Co$_{22}$B$_6$Sb (No. 225)
functional: r²SCAN
net spin moment (with spin-orbit coupling): 33.10 μB per formula unit

GaSAt (No. 14)
functional: r²SCAN+rVV10
electrons per atom (filled shells, Ga 4s): 1.0
band centre from the valence band top (filled shells, Ga 4s): -7.45 eV
electrons per atom (filled shells, Ga 4p): 1.7
electrons per atom (filled shells, S 3p): 4.5
band centre from the valence band top (filled shells, S 3p): -3.54 eV
electrons per atom (filled shells, At 6p): 5.1

ZnSc$_2$O$_4$ spinel, native oxygen interstitial (O$_{i}$), in the growth environment that most promotes this defect
functional: r²SCAN with HSE06 band edges
remark: further charges may be stable
formation energy with Fermi level at valence band top (charge +1): 1.83 eV
formation energy with Fermi level at valence band top (charge 0): 2.95 eV
formation energy with Fermi level at valence band top (charge -1): 6.22 eV
formation energy with Fermi level at valence band top (charge -2): 9.13 eV

strontium palladium phosphide Sr$_2$Pd$_{12}$P$_7$ (No. 147)
functional: r²SCAN
formation energy: -0.68 eV/atom

KClF (No. 139)
functional: r²SCAN shifted to the HSE06 gap
refractive index at 589 nm (across c): 1.46
refractive index at 589 nm (along c): 2.09

Ga$_2$Al$_2$GeO$_8$ (No. 12)
functional: r²SCAN
electron Frohlich coupling: 1.46
electron polaron binding: 129 meV
electron polaron mass: 0.48 m_e
hole Frohlich coupling: 5.25
hole polaron binding: 492 meV
mean longitudinal polar phonon: 86 meV

bismuth niobium oxide Bi$_4$Nb$_2$O$_{11}$ (No. 2), valence-band holes
functional: r²SCAN+SOC
remark: The holes are so heavy that they may hop rather than move in bands, which the calculation assumes
Seebeck coefficient at 600 K (doping 1e+18 per cm³): 759 μV/K
Seebeck coefficient at 600 K (doping 1e+19 per cm³): 560 μV/K
Seebeck coefficient at 600 K (doping 1e+20 per cm³): 362 μV/K
Seebeck coefficient at 600 K (doping 1e+21 per cm³): 160 μV/K

MgAs2O6 (P63/mcm)
functional: r²SCAN
field gradient Vzz (Mg): -0.92 ×10²¹ V/m²
field gradient's asymmetry (Mg): 0.00
quadrupole coupling size (Mg): 4.42 MHz
highest NQR line (Mg): 1.33 MHz
field gradient Vzz (As): 1.84 ×10²¹ V/m²
field gradient's asymmetry (As): 0.00

barium calcium palladium silicide BaCaPd$_4$Si$_4$ (No. 123)
functional: r²SCAN
net magnetic moment: 0.00 μB/atom

ZnAl$_2$Se$_4$(100) [I$\bar{4}$] grown on Sb$_2$S$_3$(100) [Pnma]
functional: r²SCAN+rVV10
work of separation: 0.36 J/m²
shortest distance across: 2.25 Å
interface dipole: 0.85 eV

intermetallic TiFeIrAl (No. 216)
functional: HSE06
formation energy: -0.80 eV/atom

Zr6MoTe2 (P-62m)
functional: r²SCAN
field gradient Vzz (Mo): 5.05 ×10²¹ V/m²
field gradient's asymmetry (Mo): 0.00
quadrupole coupling size (Mo): 2.69 MHz
highest NQR line (Mo): 0.806 MHz
field gradient Vzz (Te): -7.57 ×10²¹ V/m²
field gradient's asymmetry (Te): 0.00